Calculated properties

Compound; Space group; Functional; Result
MgCuSb; P6₃/mmc; PET-MAD-S 1.6 (machine-learned potential); "unit cell volume 123.0 Å³; number of atoms in the cell 6; volume per atom 20.50 Å³"
ZnAl2GeO6; R3; r²SCAN; "cell volume (hexagonal axes) 273.4 Å³; number of atoms in the cell 30; volume per atom 9.113 Å³"